First-principles data

We ran r2SCAN meta-GGA on In7Sr11 [No. 225] and found that its total magnetic moment per atom is 0.0 μB/atom.

We ran r2SCAN+U on F8Ni2Sr [No. 5] and found that its Nv at 300 K is 9.8e+19 cm⁻³, its energy separation to the next valence band of the same spin is 0.51 eV and its energy separation between the spin-up and spin-down valence-band maxima is 0.43 eV.

When La4OSe6V [No. 186] (at T = 300 K) is calculated with r2SCAN meta-GGA, the a-axis lattice thermal conductivity is 0.68 W/mK, the lattice contribution to the b-axis thermal conductivity is 0.68 W/mK and the κL along c is 1.0 W/mK.

When a hafnium substitutional on tin (Hf(Sn)) in a-O-Zn-Sn (20 at.% Zn and 20 at.% Sn, balance O) (average over sites) is calculated with HSE06 hybrid DFT (remark: this method failed its lab check; a learned potential made the glass), the transition level ε(+1/0) measured from the VBM is 0.76 eV and the transition level ε(+1/0) measured down from the CBM is 1.74 eV.